crystal  symmetry  case  method  remark  result
Sr8AuN4  #166  (10-11) surface plane, terminated by 2 Sr, with AuN2 beneath and, on the other side, terminated by 2 Sr, with 2 N beneath  r²SCAN+rVV10  -  mean E_surf 0.77 J m⁻²; mean direction-averaged surface stress (tensile positive) 1.0 N/m
ScRhPdPt  #47  -  DFT (r2SCAN)  -  volume 15.4 Å³ per atom
MgCdHgZnO4  #8  -  PBEsol+D3(BJ)  -  formation energy referenced to the Cm phases of MgCd2ZnO4 and MgHg2ZnO4 -1.229 meV/atom
Y3CdN  Pm-3m  -  DFT (r2SCAN)  -  magnetic moment per atom 0.00 μ_B/atom
HfSn2O6  #148  P = 2 GPa  r²SCAN+D3(BJ)  without LO-TO splitting  maximum zone-center phonon frequency (no LO-TO splitting) 629 1/cm
Pb2US4Br  #12  -  r²SCAN+rVV10  -  largest spin magnetic moment in an atom-centered sphere 1.20 μ_B
Au2InAlSe4  #82  -  r²SCAN+rVV10  -  wavelength of the dip in R(λ) 480 nm; reflectance at the dip 22 %
Sr2BiF2  #139  (101) surface plane, 15.5-Å-thick slab  hybrid DFT (HSE06)  doubtful: it includes the strain energy of another functional's geometry  specific surface energy 0.57 J m⁻²
Sc4GaO  #63  -  DFT (r2SCAN)  -  volume 17.6 Å³ per atom
1L SnSe/W(100)  -  -  r²SCAN+rVV10  the sheet didn't stay whole  rigid work of separation 4.384 J m⁻²; sheet-to-surface distance 1.804 Å; WF of the contact 4.197 eV; vacuum level (VL) shift due to the added sheet 0.358 eV
BaPd3Bi2  C2/m  -  DFT (r2SCAN)  -  ΔHf -0.57 eV/atom
La2SnO5  #62  conduction electrons  HSE06+SOC  -  thermoelectric power at 600 K and a carrier density of 1e+18 cm⁻³ -482 μV K⁻¹; thermoelectric power at 600 K and a carrier density of 1e+19 cm⁻³ -287 μV K⁻¹; thermoelectric power at 600 K and a carrier density of 1e+20 cm⁻³ -115 μV K⁻¹
K2Ba6Cd7Sn9Ge30  #146  (10-10) surface plane  r²SCAN+rVV10  perhaps lowered by a distortion  specific surface energy 0.79 J m⁻²
CsPuBS4  #2  -  hybrid DFT (HSE06)  -  calculated smallest direct gap 1.36 eV
SrMo2O2(P2O7)2  #14  -  r²SCAN+U  -  ΔHf -2.48 eV/atom
P-6m2 NbN(10-11) on Pbcn MgNb2O6(100)  -  -  r²SCAN+rVV10  -  d_min (film–substrate) 1.90 Å; interface dipole (ID) 0.906 eV
Y2MoSiO8  #82  -  DFT (r2SCAN)  -  max. EO coefficient rij 3.52 pm/V; (n³r)_max 31.0 pm/V; largest n³r divided by the dielectric constant along the field 2.00 pm/V
La2TcFeSi2  #115  -  DFT (r2SCAN)  the magnetic order is undecided  magnetic moment per atom 0.33 μ_B/atom
AgAl5Se8  #5  -  DFT (r2SCAN)  -  elastic constant C11 72.5 GPa; elastic constant C12 34.0 GPa; elastic constant C13 15.0 GPa; elastic constant C22 63.4 GPa; elastic constant C23 34.2 GPa; elastic constant C33 72.9 GPa
Ba2ThCd2Sb4  #12  -  r²SCAN+rVV10  -  volume 33.2 Å³ per atom
Sr3Ca3As4Sb2  #189  -  r²SCANh  -  calculated smallest direct gap 1.423 eV
NaLiCuPS4  #82  -1.6% (001) biaxial strain  r²SCAN+D3(BJ)  -  static dielectric constant ε0 7.7
Sr3W2N6  #139  -  DFT (PBEsol)  -  electronic density of states near the Fermi level (within about 0.4 eV) 0.118 states/eV per atom
KF(100) [Fm-3m]/SrTiN2(001) [P4/nmm] heterojunction  -  -  r²SCAN+rVV10 with HSE06 band edges  -  valence band offset Ev(film) − Ev(substrate) -5.59 eV; conduction band offset Ec(film) − Ec(substrate) 0.89 eV
La2Ni4CuP3  P-4m2  -  DFT (r2SCAN)  -  ΔHf -0.91 eV/atom
Mg3RhPd2Ga3  #189  Cd-for-Mg substitution (CdMg), 1 in every 9 substituted  DFT (PBEsol)  -  electronic density of states near the Fermi level (within about 0.4 eV) 0.410 states/eV per atom
La3Ir2Ga4  #12  -  DFT (r2SCAN)  -  mean Bader charge on lanthanum atoms 1.50 e; mean Bader charge on iridium atoms -1.56 e; mean Bader charge on gallium atoms -0.34 e
LiY6In5  #65  -  DFT (r2SCAN)  -  optical absorption per unit volume of a small spherical particle in water between 400 and 700 nm 16 μm²/μm³; optical absorption per unit volume of a small spherical particle in water between 700 and 1350 nm 3.7 μm²/μm³
KICl2  #166  -  DFT-LDA  -  bulk modulus K 18 GPa
KTlCdHfS4  #23  -  DFT (r2SCAN)  doubtful  hole effective mass (harmonic mean over directions) 1.005 m_e
CaCo2Ga3  P6/mmm  -  DFT (r2SCAN)  -  volume scaling exponent of the magnetic moment 1.50; bulk modulus of elasticity 98.1 GPa
Cs4AsF  C2/c  -  r²SCAN+rVV10  -  n(Cs 5p) per atom summed over filled states 5.9; occupied Cs 5p band center relative to the valence band maximum -10.02 eV; n(As 4s) per atom summed over filled states 1.8; occupied As 4s band center relative to the valence band maximum -8.37 eV; n(As 4p) per atom summed over filled states 4.7; occupied As 4p band center relative to the valence band maximum -0.34 eV